DFT results

MgPd8Cu2 (space group C2/m) was studied in DFT (r2SCAN), where its energy above hull (E_hull) equals 18 meV per atom, its cohesive energy per atom equals 4.06 eV/atom, its D(EF) equals 0.96 per eV per atom, its band-structure Sommerfeld coefficient γ_band equals 25.0 mJ/(mol K²) and its theoretical density equals 10.49 g cm⁻³.
Co3NiCu3 (space group #44) was studied in PBEsol+DMFT, where its γ equals 59.269 mJ/(mol K²).
FeCoSn4 (space group #97) was studied in PBEsol+DMFT, where its γ equals 18.300 mJ/(mol K²).
Within DFT (r2SCAN), BaCuSF (space group P4/nmm) is found to have an entropy of lattice vibrations at 50 K of 20.4 J/(mol K), an entropy of lattice vibrations at 100 K of 55.2 J/(mol K), an entropy of lattice vibrations at 200 K of 108.8 J/(mol K), an entropy of lattice vibrations at 298 K of 145.2 J/(mol K), an entropy of lattice vibrations at 600 K of 212.8 J/(mol K) and an entropy of lattice vibrations at 1000 K of 263.2 J/(mol K).
Within r2SCAN+rVV10, Sc5Te6 (space group #164) is found to have an energy above hull (E_hull) of 0.0 meV per atom, a cohesive energy per atom of 4.72 eV/atom, a D(EF) of 0.51 per eV per atom, a band-structure Sommerfeld coefficient γ_band of 13.3 mJ/(mol K²), a theoretical density of 5.49 g cm⁻³ and a ΔHf (incl. SOC) of -1.434 eV/atom.
Within DFT (r2SCAN), Y2CoPt (space group Pmc21) is found to have an energy above hull (E_hull) of 105 meV per atom, a cohesive energy per atom of 5.33 eV/atom, a D(EF) of 0.59 per eV per atom, a band-structure Sommerfeld coefficient γ_band of 5.60 mJ/(mol K²), a theoretical density of 8.23 g cm⁻³ and a ΔHf (incl. SOC) of -0.656 eV/atom.
Co5In2Ni (space group #160) was studied in PBEsol+DMFT, where its γ equals 140.40 mJ/(mol K²).
ZrAuInGa (space group #47) was studied in DFT (r2SCAN), where its energy above hull (E_hull) equals 72 meV per atom, its cohesive energy per atom equals 4.08 eV/atom, its D(EF) equals 0.31 per eV per atom, its band-structure Sommerfeld coefficient γ_band equals 2.96 mJ/(mol K²), its theoretical density equals 10.29 g cm⁻³ and its ΔHf (incl. SOC) equals -0.500 eV/atom.
SrMgPd2Ga4 (space group #166) was studied in DFT (r2SCAN), where its energy above hull (E_hull) equals 104 meV per atom, its cohesive energy per atom equals 3.41 eV/atom, its D(EF) equals 0.36 per eV per atom, its band-structure Sommerfeld coefficient γ_band equals 6.80 mJ/(mol K²) and its theoretical density equals 6.35 g cm⁻³.
Within DFT (r2SCAN), La12SnSi6 (space group #204) is found to have an energy above hull (E_hull) of 53 meV per atom, a cohesive energy per atom of 4.77 eV/atom, a D(EF) of 0.59 per eV per atom, a band-structure Sommerfeld coefficient γ_band of 26.6 mJ/(mol K²), a theoretical density of 5.56 g cm⁻³ and a ΔHf (incl. SOC) of -0.642 eV/atom.
Within DFT (r2SCAN), glassy B16Cr6Fe72Si6 (remark: a learned potential made the glass) is found to have a lattice vibrational entropy at 300 K of 3.03 k_B per atom and a vibrational zero-point energy of 47.6 meV per atom.
BaNi3Ag2 (space group P6/mmm) (on the lattice of BaPt3Ag2) was studied in PBEsol+DMFT, where its γ equals 54.858 mJ/(mol K²).
Ca2Ni12Ge7 (space group #174) was studied in DFT (r2SCAN), where its energy above hull (E_hull) equals 12 meV per atom, its cohesive energy per atom equals 4.54 eV/atom, its D(EF) equals 0.65 per eV per atom, its band-structure Sommerfeld coefficient γ_band equals 32.1 mJ/(mol K²) and its theoretical density equals 7.55 g cm⁻³.
Mg4CoIr3Sn4 (space group I-42m) was studied in PBEsol+DMFT, where its γ equals 17.32 mJ/(mol K²).
CsPa2O6 (space group Fd-3m) was studied in DFT (r2SCAN), where its energy above hull (E_hull) equals 123 meV per atom, its cohesive energy per atom equals 6.60 eV/atom, its D(EF) equals 0.58 per eV per atom, its band-structure Sommerfeld coefficient γ_band equals 12.24 mJ/(mol K²), its theoretical density equals 6.18 g cm⁻³ and its ΔHf (incl. SOC) equals -3.260 eV/atom.
Sr3Cu2In4 (space group #12) was studied in DFT (r2SCAN), where its energy above hull (E_hull) equals 66 meV per atom, its cohesive energy per atom equals 2.92 eV/atom, its D(EF) equals 0.47 per eV per atom, its band-structure Sommerfeld coefficient γ_band equals 10.08 mJ/(mol K²) and its theoretical density equals 5.76 g cm⁻³.
Within DFT (r2SCAN), Zr3Rh2Au3 (space group #189) is found to have an energy above hull (E_hull) of 8 meV per atom, a cohesive energy per atom of 5.52 eV/atom, a D(EF) of 0.59 per eV per atom, a band-structure Sommerfeld coefficient γ_band of 11.04 mJ/(mol K²), a theoretical density of 12.06 g cm⁻³ and a ΔHf (incl. SOC) of -0.760 eV/atom.
Sc2FeCo3 (space group #166) (+1.6% biaxial strain in the (0001) plane) was studied in PBEsol+DMFT, where its γ equals 52.254 mJ/(mol K²).
Experiment gives GaSb (F-43m) at ambient pressure a Grüneisen parameter of 0.75 (high-temperature value, thermal expansion), a heat capacity of 48.5 J/(mol K) (298.15 K) and a standard entropy of 18.18 cal/(mol K) (298.15 K). Experiment gives GaSb (zincblende, F-43m) at ambient pressure a linear thermal expansion coefficient of 6.9 10⁻⁶/K (300 K). zinc-blende GaSb (space group F-43m) (at 1 GPa) was studied in PET-OMAD-S (machine-learned potential), where its orientation-averaged linear thermal expansion coefficient αL(300 K) equals 5.200 ppm/°C, its heat-capacity-weighted average of the mode Grüneisen parameters at 300 K equals 0.583, its molar heat capacity at constant pressure and 300 K equals 47.70 J/(mol K) and its 298.15 K entropy equals 78.20 J/(mol K).
Within r2SCAN+rVV10, Co2MnTe3 (space group P21/m) is found to have an energy above hull (E_hull) of 115 meV per atom, a cohesive energy per atom of 3.66 eV/atom, a D(EF) of 0.39 per eV per atom, a band-structure Sommerfeld coefficient γ_band of 5.58 mJ/(mol K²), a theoretical density of 6.76 g cm⁻³ and a ΔHf (incl. SOC) of -0.164 eV/atom.
Within PBEsol+DMFT, Ta3Nb4 (space group #139) is found to have a γ of 26.068 mJ/(mol K²).
Ru4IrCoSi2 (space group #115) (on the lattice of Fe4IrCoSi2) was studied in PBEsol+DMFT, where its γ equals 72.136 mJ/(mol K²).
Al5P3S3 (space group #25) was studied in DFT (r2SCAN), where its Cv (T = 50 K) equals 35 J/(mol K), its Cv (T = 100 K) equals 98 J/(mol K), its Cv (T = 200 K) equals 187 J/(mol K), its Cv (T = 298 K) equals 227 J/(mol K), its Cv (T = 600 K) equals 261 J/(mol K) and its Cv (T = 1000 K) equals 270 J/(mol K).
Within r2SCAN+rVV10, Cs5AuBr4 (space group #139) is found to have a Cv (T = 50 K) of 195 J/(mol K), a Cv (T = 100 K) of 233 J/(mol K), a Cv (T = 200 K) of 245 J/(mol K), a Cv (T = 298 K) of 248 J/(mol K), a Cv (T = 600 K) of 249 J/(mol K) and a Cv (T = 1000 K) of 249 J/(mol K).